Simulation summary

- Zn3PAs (Pmm2): PBEsol unit-cell volume 93.29 Å³, number of formula units Z 1
- Al8N5P3 (P3m1): r²SCAN+D3(BJ) unit-cell volume (Z = 1) 265.4 Å³
- CuPd5 (P4/mmm): MACE-MPA-0 (machine-learned potential) unit-cell volume 89.82 Å³, number of formula units Z 1
- NbTaN2 (Imm2): rVV10 unit-cell volume 89.90 Å³, number of atoms in the cell 8
- h-ZrRuP (P-62m): revPBE unit-cell volume (9 atoms) 139.6 Å³
- MoSc (P4/nmm): r²SCAN unit-cell volume 78.20 Å³, number of formula units Z 2
- ZrHfSe3S3 (Pm): PBE+D3(BJ) unit-cell volume (8 atoms) 172.3 Å³
- In2AgAsTe2 (Cc): r²SCAN+rVV10 unit-cell volume (Z = 4) 759.6 Å³, volume per atom 31.65 Å³
- ZnHg3S4 (Amm2): Stillinger-Weber (force field) unit-cell volume 379.9 Å³, number of formula units Z 2, volume per atom 23.74 Å³
- Zn3CdS2Te2 (Cmm2): Stillinger-Weber (force field) unit-cell volume 405.0 Å³, number of formula units Z 2, volume per atom 25.31 Å³
- HfScBa2O6 (Fm-3m): PBEsol unit-cell volume (Z = 4) 573.1 Å³
- Ga2BP3 (P3m1): r²SCAN unit-cell volume (6 atoms) 105.7 Å³, volume per atom 17.62 Å³
- SC16 GaAs (Pa-3): r²SCAN unit-cell volume 337.4 Å³, number of formula units Z 8
- BiCaF6 (C2/m): r²SCAN+D3(BJ) unit-cell volume (Z = 2) 250.1 Å³
- Sn2HgZn3Te6 (P3m1): r²SCAN unit-cell volume 412.0 Å³, number of formula units Z 1, volume per atom 34.33 Å³
- Zn3Cu2PdHf3 (P-62m): SevenNet-0 (machine-learned potential) unit-cell volume 148.3 Å³, number of atoms in the cell 9
- Ca2In2N (R-3m): r²SCAN+rVV10 unit-cell volume (hexagonal axes, Z = 3) 343.5 Å³
- Cu3NiCa2Sb4 (P-4m2): r²SCAN unit-cell volume 211.0 Å³, number of atoms in the cell 10
- YKI4 (C2/m): r²SCAN+rVV10 unit-cell volume (12 atoms) 523.0 Å³
- Ra2SrO6 (C2/m): HSE06 unit-cell volume 300.2 Å³, number of atoms in the cell 18
- ScTbO3 (Pnma): MS2 unit-cell volume 244.6 Å³, number of formula units Z 4, volume per atom 12.23 Å³
- V2Cu2CaO8 (P-1): r²SCAN+U unit-cell volume 167.2 Å³, number of atoms in the cell 13
- CsH2PO4 (P21/m): HSEsol unit-cell volume 228.8 Å³, number of atoms in the cell 16
- InTbS2 (C2/m): PET-OMat-S (machine-learned potential) unit-cell volume (Z = 2) 209.9 Å³
- K2ZnCdAs2 (P-4m2): HSE06 unit-cell volume 157.6 Å³, number of formula units Z 1
- PrNaTe2 (R-3m): r²SCAN+rVV10 unit-cell volume (hexagonal axes, Z = 3) 402.2 Å³, volume per atom 33.52 Å³
- InWCa3As5 (Cm): r²SCAN unit-cell volume 4027 Å³, number of formula units Z 16
- La2Mg3Cd5 (Amm2): r²SCAN unit-cell volume (20 atoms) 517.6 Å³
- Au3Ag3H4F2 (Cm): LDA unit-cell volume (24 atoms) 303.6 Å³
- K2SnF6 (P31c): r²SCAN unit-cell volume 292.1 Å³, number of formula units Z 2, volume per atom 16.23 Å³
- Sc3BSb (Pm-3m): r²SCAN unit-cell volume (Z = 1) 99.10 Å³, volume per atom 19.82 Å³
- VP4 (C2/c): PBEsol unit-cell volume (Z = 4) 306.1 Å³